Computed values

We ran PET-MAD-S 1.6 (machine-learned potential) on Hf2PbSi3N8 (C2) (remark: doubtful: the cell and its end members may not have kept one structure) and found that its formation energy referenced to the C2 phases of Pb3Si3N8 and Hf3Si3N8 is 21.48 meV/atom.